compound; space group; functional; result
Sb4TeSe3Cl4; #156; HSE06+D3; "unit cell volume 361.5 Å³; number of atoms in the cell 12; volume per atom 30.13 Å³"
AgCu2AsS4; #31; PET-OMat-S (machine-learned potential); "unit-cell volume (16 atoms) 319.3 Å³; volume per atom 19.95 Å³"
BaSrAg4Ge2Si2; #38; r2SCAN+rVV10; "volume of the conventional unit cell 425.5 Å³; number of formula units Z 2"
YbHfWO6 (ytterbium hafnium tungsten oxide); #99; PET-OMat-S (machine-learned potential); "unit cell volume (9 atoms) 126.3 Å³; volume per atom 14.03 Å³"